crystal & space group & system & functional & result \\
\hline
ReGaSi & P4/nmm & - & r²SCAN & percent change of axes for 1 percent of volume (a) 0.33; percent change of axes for 1 percent of volume (c) 0.34 \\
Cr$_6$C$_2$N(0001) surface & P$\bar{3}$1m & top layer 2 Cr, then Cr & r²SCAN & work function 4.90 eV \\